Computed values

At the r2SCAN shifted to the HSE06 gap level, Ba3Nb2O2(PO4)4 (#2) shows a refractive index n (λ → ∞) of 1.74, a high-frequency dielectric constant ε∞ of 3.01, a refractive index at a wavelength of 589 nm of 1.76, a long-wavelength refractive-index anisotropy of 0.058, a Δn at 589 nm of 0.059 and a νd of 42.
According to r2SCAN shifted to the HSE06 gap, Ba2Ir3SbO12 (#5) has a refractive index n (λ → ∞) of 3.03, a high-frequency dielectric constant ε∞ of 9.17, a refractive index at a wavelength of 589 nm of 3.42, a long-wavelength refractive-index anisotropy of 0.796, a Δn at 589 nm of 1.592 and a threshold energy for direct absorption of 1 per micrometer of 1.42 eV.
According to r2SCAN+U shifted to the HSE06 gap, LiCrGe2O6 pyroxene has a refractive index n (λ → ∞) of 1.83, a high-frequency dielectric constant ε∞ of 3.36, a refractive index at a wavelength of 589 nm of 1.86, a long-wavelength refractive-index anisotropy of 0.017, a Δn at 589 nm of 0.019 and a νd of 43.
According to r2SCAN+U shifted to the HSE06 gap, TiNb3(PO4)6 (#1) has a refractive index n (λ → ∞) of 1.89, a high-frequency dielectric constant ε∞ of 3.58, a refractive index at a wavelength of 589 nm of 1.75, a long-wavelength refractive-index anisotropy of 0.083, a Δn at 589 nm of 0.143 and a threshold energy for direct absorption of 1 per micrometer of 1.19 eV.
At the r2SCAN shifted to the HSE06 gap level, YBi2O4Br (#123) shows a refractive index n (λ → ∞) of 2.27, a high-frequency dielectric constant ε∞ of 5.15, a refractive index at a wavelength of 589 nm of 2.36, a long-wavelength refractive-index anisotropy of 0.095, a Δn at 589 nm of 0.100 and a threshold energy for direct absorption of 1 per micrometer of 3.08 eV.
According to r2SCAN shifted to the HSE06 gap, Gd(SeO3)F (#2) has a refractive index n (λ → ∞) of 1.72, a high-frequency dielectric constant ε∞ of 2.94, a refractive index at a wavelength of 589 nm of 1.74, a long-wavelength refractive-index anisotropy of 0.166, a Δn at 589 nm of 0.178 and a νd of 46.
At the r2SCAN shifted to the HSE06 gap + spin-orbit coupling level, KTl4I5 (Immm) shows a refractive index n (λ → ∞) of 2.32, a high-frequency dielectric constant ε∞ of 5.38, a refractive index at a wavelength of 589 nm of 2.55, a long-wavelength refractive-index anisotropy of 0.033, a Δn at 589 nm of 0.067 and a threshold energy for direct absorption of 1 per micrometer of 2.52 eV.
According to r2SCAN+U shifted to the HSE06 gap, Fe-langasite Ba3Fe3TaSi2O14 has a refractive index n (λ → ∞) of 1.87, a high-frequency dielectric constant ε∞ of 3.48, a refractive index at a wavelength of 589 nm of 1.91, a long-wavelength refractive-index anisotropy of 0.052, a Δn at 589 nm of 0.061 and a νd of 28.
According to r2SCAN+rVV10 shifted to the HSE06 gap, Ba2MgAs2 (#36) has a refractive index n (λ → ∞) of 2.85, a high-frequency dielectric constant ε∞ of 8.13, a refractive index at a wavelength of 589 nm of 3.49, a long-wavelength refractive-index anisotropy of 0.085, a Δn at 589 nm of 0.154 and a threshold energy for direct absorption of 1 per micrometer of 1.66 eV.
According to r2SCAN shifted to the HSE06 gap, Ba2InF7 (#14) has a refractive index n (λ → ∞) of 1.53, a high-frequency dielectric constant ε∞ of 2.34, a refractive index at a wavelength of 589 nm of 1.54, a long-wavelength refractive-index anisotropy of 0.006, a Δn at 589 nm of 0.006 and a νd of 88.
At the r2SCAN+U shifted to the HSE06 gap level, Ca2MnTaO6 (P21/c) shows a refractive index n (λ → ∞) of 2.12, a high-frequency dielectric constant ε∞ of 4.51, a refractive index at a wavelength of 589 nm of 2.24, a long-wavelength refractive-index anisotropy of 0.059, a Δn at 589 nm of 0.086 and a threshold energy for direct absorption of 1 per micrometer of 2.47 eV.
According to r2SCAN shifted to the HSE06 gap, YSF (P63/mmc) has a refractive index n (λ → ∞) of 2.08, a high-frequency dielectric constant ε∞ of 4.34, a refractive index at a wavelength of 589 nm of 2.16, a long-wavelength refractive-index anisotropy of 0.074, a Δn at 589 nm of 0.082 and a νd of 19.
At the r2SCAN shifted to the HSE06 gap + spin-orbit coupling level, Ba2Ca2BiSbS (I4mm) shows a refractive index n (λ → ∞) of 3.05, a high-frequency dielectric constant ε∞ of 9.31, a refractive index at a wavelength of 589 nm of 3.60, a long-wavelength refractive-index anisotropy of 0.242, a Δn at 589 nm of 0.265 and a threshold energy for direct absorption of 1 per micrometer of 0.69 eV.
According to r2SCAN shifted to the HSE06 gap, AgAlSnSe4 (Imma) has a refractive index n (λ → ∞) of 3.07, a high-frequency dielectric constant ε∞ of 9.42, a refractive index at a wavelength of 589 nm of 2.97, a long-wavelength refractive-index anisotropy of 0.069, a Δn at 589 nm of 0.223 and a threshold energy for direct absorption of 1 per micrometer of 0.78 eV.
According to r2SCAN shifted to the HSE06 gap, Ag2CuPSe4 (#82) has a refractive index n (λ → ∞) of 3.00, a high-frequency dielectric constant ε∞ of 8.97, a refractive index at a wavelength of 589 nm of 3.73, a long-wavelength refractive-index anisotropy of 0.002, a Δn at 589 nm of 0.083 and a threshold energy for direct absorption of 1 per micrometer of 1.31 eV.
At the r2SCAN+rVV10 shifted to the HSE06 gap level, NaAgPuCl6 (P-31c) shows a refractive index n (λ → ∞) of 1.97, a high-frequency dielectric constant ε∞ of 3.88, a refractive index at a wavelength of 589 nm of 2.34, a long-wavelength refractive-index anisotropy of 0.044, a Δn at 589 nm of 0.362 and a threshold energy for direct absorption of 1 per micrometer of 2.04 eV.
According to r2SCAN+rVV10 shifted to the HSE06 gap, Rb2SrCeS4 (#10) has a refractive index n (λ → ∞) of 2.14, a high-frequency dielectric constant ε∞ of 4.58, a refractive index at a wavelength of 589 nm of 2.32, a long-wavelength refractive-index anisotropy of 0.180, a Δn at 589 nm of 0.280 and a threshold energy for direct absorption of 1 per micrometer of 2.48 eV.
At the r2SCAN shifted to the HSE06 gap + spin-orbit coupling level, PaHTeSe (#160) shows a refractive index n (λ → ∞) of 3.20, a high-frequency dielectric constant ε∞ of 10.2, a refractive index at a wavelength of 589 nm of 4.51, a long-wavelength refractive-index anisotropy of 0.291, a Δn at 589 nm of 1.015 and a threshold energy for direct absorption of 1 per micrometer of 1.77 eV.
At the r2SCAN shifted to the HSE06 gap level, SmTbS3 (Pnma) shows a refractive index n (λ → ∞) of 2.65, a high-frequency dielectric constant ε∞ of 7.00, a refractive index at a wavelength of 589 nm of 2.87, a long-wavelength refractive-index anisotropy of 0.034, a Δn at 589 nm of 0.031 and a threshold energy for direct absorption of 1 per micrometer of 2.04 eV.
At the r2SCAN+U shifted to the HSE06 gap level, LiCoRuF6 (#163) shows a refractive index n (λ → ∞) of 1.65, a high-frequency dielectric constant ε∞ of 2.73, a refractive index at a wavelength of 589 nm of 1.68, a long-wavelength refractive-index anisotropy of 0.020, a Δn at 589 nm of 0.020 and a threshold energy for direct absorption of 1 per micrometer of 2.82 eV.
According to r2SCAN+rVV10 shifted to the HSE06 gap, LiTlNpCl6 (#163) has a refractive index n (λ → ∞) of 1.81, a high-frequency dielectric constant ε∞ of 3.28, a refractive index at a wavelength of 589 nm of 1.86, a long-wavelength refractive-index anisotropy of 0.003, a Δn at 589 nm of 0.005 and a νd of 22.
According to r2SCAN+U shifted to the HSE06 gap, LuVF6 (#12) has a refractive index n (λ → ∞) of 1.45, a high-frequency dielectric constant ε∞ of 2.10, a refractive index at a wavelength of 589 nm of 1.46, a long-wavelength refractive-index anisotropy of 0.005, a Δn at 589 nm of 0.006 and a νd of 66.
At the r2SCAN+rVV10 shifted to the HSE06 gap level, LiTl2AgTe4 (#82) shows a refractive index n (λ → ∞) of 3.33, a high-frequency dielectric constant ε∞ of 11.1, a refractive index at a wavelength of 589 nm of 3.00, a long-wavelength refractive-index anisotropy of 0.048, a Δn at 589 nm of 0.035 and a threshold energy for direct absorption of 1 per micrometer of 0.82 eV.
At the r2SCAN+rVV10 shifted to the HSE06 gap level, KH2SI (#51) shows a refractive index n (λ → ∞) of 1.67, a high-frequency dielectric constant ε∞ of 2.78, a refractive index at a wavelength of 589 nm of 1.70, a long-wavelength refractive-index anisotropy of 0.097, a Δn at 589 nm of 0.111 and a νd of 26.
According to r2SCAN+rVV10 shifted to the HSE06 gap, Cs2PdBrCl3 (Amm2) has a refractive index n (λ → ∞) of 1.71, a high-frequency dielectric constant ε∞ of 2.93, a refractive index at a wavelength of 589 nm of 1.75, a long-wavelength refractive-index anisotropy of 0.182, a Δn at 589 nm of 0.218 and a νd of 24.
At the r2SCAN shifted to the HSE06 gap level, RhF3 (Fd-3m) shows a refractive index n (λ → ∞) of 1.77, a high-frequency dielectric constant ε∞ of 3.12, a refractive index at a wavelength of 589 nm of 1.84, a νd of 13, a threshold energy for direct absorption of 1 per micrometer of 3.28 eV and a calculated absorption onset relative to the band gap of 0.10 eV.
According to r2SCAN+rVV10 shifted to the HSE06 gap, KTeS3 (P-1) has a refractive index n (λ → ∞) of 2.52, a high-frequency dielectric constant ε∞ of 6.35, a refractive index at a wavelength of 589 nm of 2.83, a long-wavelength refractive-index anisotropy of 0.580, a Δn at 589 nm of 0.899 and a threshold energy for direct absorption of 1 per micrometer of 2.37 eV.
According to r2SCAN+U shifted to the HSE06 gap, double perovskite Ba2NiMoO6 has a refractive index n (λ → ∞) of 2.28, a high-frequency dielectric constant ε∞ of 5.20, a refractive index at a wavelength of 589 nm of 2.38, a νd of 17, a threshold energy for direct absorption of 1 per micrometer of 3.88 eV and a calculated absorption onset relative to the band gap of 0.23 eV.
At the r2SCAN shifted to the HSE06 gap level, Li2BeGeS4 (I-4) shows a refractive index n (λ → ∞) of 2.18, a high-frequency dielectric constant ε∞ of 4.77, a refractive index at a wavelength of 589 nm of 2.27, a long-wavelength refractive-index anisotropy of 0.018, a Δn at 589 nm of 0.026 and a νd of 20.
According to r2SCAN+rVV10 shifted to the HSE06 gap, Li2NpBr6 (#163) has a refractive index n (λ → ∞) of 1.90, a high-frequency dielectric constant ε∞ of 3.60, a refractive index at a wavelength of 589 nm of 1.95, a long-wavelength refractive-index anisotropy of 0.040, a Δn at 589 nm of 0.046 and a νd of 22.
According to r2SCAN shifted to the HSE06 gap, NaU3O5S3 (P-62m) has a refractive index n (λ → ∞) of 2.66, a high-frequency dielectric constant ε∞ of 7.07, a refractive index at a wavelength of 589 nm of 3.52, a long-wavelength refractive-index anisotropy of 0.552, a Δn at 589 nm of 1.618 and a threshold energy for direct absorption of 1 per micrometer of 2.04 eV.
At the r2SCAN+U shifted to the HSE06 gap level, CaNiO(AsO4) (#19) shows a refractive index n (λ → ∞) of 2.08, a high-frequency dielectric constant ε∞ of 4.34, a refractive index at a wavelength of 589 nm of 2.32, a long-wavelength refractive-index anisotropy of 0.289, a Δn at 589 nm of 0.512 and a threshold energy for direct absorption of 1 per micrometer of 2.21 eV.